Simulation summary

Sr2NiIr3As4 (P-4m2); r2SCAN; unit cell volume (Z = 1): 186.6 Å³
skutterudite-type NiP3; r2SCAN; volume of the conventional unit cell (32 atoms): 473.9 Å³
HfPtO4 (I41md); PBEsol; cell volume: 281.0 Å³; number of formula units Z: 4
LuInO2F2 (Pc); r2SCAN; unit-cell volume (Z = 2): 155.9 Å³
tetragonal SrCaVO4 (I4mm); MACE-MPA-0 (machine-learned potential); unit cell volume (Z = 2): 183.8 Å³
tetragonal ZrVCu2Sn4 (P4mm); r2SCAN; conventional cell volume: 151.1 Å³; number of formula units Z: 1
Sr6Zn2In (Immm); r2SCAN; cell volume (Z = 4): 1394 Å³
InGa5As6 (P3m1); r2SCAN; unit-cell volume: 284.1 Å³; number of atoms in the cell: 12